Simulation summary

When a substitutional Ba impurity at the K site in K₂LiAlH₆ (R3̄m, rhombohedral) (multiplicity 6, Wyckoff letter c, fractional position 0, 0, 0.13) is calculated with DD-RSH-CAM, the transition level above valence band (+1/0) is 5.06 eV and the transition level below conduction band (+1/0) is 0.10 eV. We ran DFT-HSE06 on a substitutional Y impurity at the Hf site neighboring a substitutional Sc impurity at the Hf site in ferroelectric orthorhombic HfO₂ (remark: the host may rearrange around Sc_Hf–Y_Hf(+1); a lower state of Sc_Hf–Y_Hf(+1) may be missing; the host may rearrange around Sc_Hf–Y_Hf(0)) and found that its transition level above valence band (+1/0) is 0.60 eV and its transition level below conduction band (+1/0) is 5.48 eV. When a Nb-site vacancy in Ba₂LaNbO₆ (C2/m, monoclinic) is calculated with r²SCAN with HSE06 band edges, the transition level above valence band (+3/+2) is 1.08 eV, the transition level below conduction band (+3/+2) is 3.50 eV, the transition level above valence band (-1/-3) is 2.04 eV and the transition level below conduction band (-1/-3) is 2.54 eV. We ran DFT-HSE06 on H in an interstitial position neighboring a substitutional F impurity at the O site in monoclinic Ga₂O₃ and found that its transition level above valence band (+2/0) is 3.84 eV and its transition level below conduction band (+2/0) is 0.34 eV. When F on C's site next to Sc on Si's site in 4H-SiC (P63mc) is calculated with DFT-HSE06, the transition level above valence band (+2/+1) is 1.47 eV, the transition level below conduction band (+2/+1) is 1.67 eV, the transition level above valence band (+1/0) is 1.59 eV, the transition level below conduction band (+1/0) is 1.55 eV, the transition level above valence band (0/-1) is 2.78 eV and the transition level below conduction band (0/-1) is 0.36 eV. We ran DFT-r2SCAN on a substitutional Sb impurity at the Si site in HfSiO glass (atomic ratio Hf:Si:O = 16.7:16.7:66.7) (averaged over sites) (remark: the same calculation in HSE06 failed its lab check; a learned potential made the glass) and found that its transition level above valence band (+1/0) is 1.84 eV, its transition level above valence band (0/-1) is 1.29 eV and its transition level above valence band (+1/-1) is 1.57 eV. We ran DFT-HSE06 on an As-site vacancy in Ba₂CaAl₂As₄ (C2/m, monoclinic) (4i site at (0.47, 0, 0.25)) (remark: further charges may be stable) and found that its transition level above valence band (+1/0) is 0.82 eV and its transition level below conduction band (+1/0) is 0.01 eV. When interstitial Mg in antifluorite Mg₂Si is calculated with DFT-HSE06 (remark: further charges may be stable), the transition level above valence band (+2/+1) is 0.52 eV, the transition level below conduction band (+2/+1) is 0.04 eV, the transition level above valence band (+1/0) is 0.56 eV and the transition level below conduction band (+1/0) is 0.00 eV. When a Ba-on-Ca antisite defect in Ba₃Ca₂Si₂N₆ (C2/c, monoclinic) is calculated with DD-RSH-CAM, the transition level above valence band (+1/0) is 0.36 eV, the transition level below conduction band (+1/0) is 2.75 eV, the transition level above valence band (0/-1) is 2.88 eV and the transition level below conduction band (0/-1) is 0.23 eV. We ran r²SCAN+rVV10 with HSE06 band edges on a substitutional F impurity at the S site in Hg₃ZnS₄ (P4̄3m, cubic) and found that its transition level above valence band (+1/0) is 1.04 eV and its transition level below conduction band (+1/0) is 0.00 eV. We ran r²SCAN with HSE06 band edges on an Al-on-Cu antisite defect in AgCuAl₂Se₄ (I4̄2m, tetragonal) (remark: further charges may be stable) and found that its transition level above valence band (+2/0) is 1.41 eV and its transition level below conduction band (+2/0) is 0.33 eV. We ran r²SCAN with HSE06 band edges on As on Zr's site in monoclinic ZrO2 (P21/c) and found that its transition level above valence band (+1/-1) is 2.31 eV and its transition level below conduction band (+1/-1) is 2.89 eV. When Mg vacancy in Mg2CdTe3 (Cc) (site 4a at 0 0.08 0) is calculated with DFT-HSE06 (remark: further charges may be stable), the transition level above valence band (+2/0) is 0.56 eV, the transition level below conduction band (+2/0) is 2.15 eV, the transition level above valence band (0/-1) is 1.00 eV, the transition level below conduction band (0/-1) is 1.71 eV, the transition level above valence band (-1/-2) is 1.00 eV and the transition level below conduction band (-1/-2) is 1.71 eV. We ran r²SCAN with HSE06 band edges on interstitial O in BaZn₂(PO₄)₂ (P2₁/c, monoclinic) and found that its transition level above valence band (+1/0) is 1.12 eV, its transition level below conduction band (+1/0) is 4.99 eV, its transition level above valence band (0/-1) is 3.00 eV, its transition level below conduction band (0/-1) is 3.11 eV, its transition level above valence band (-1/-2) is 3.40 eV and its transition level below conduction band (-1/-2) is 2.72 eV.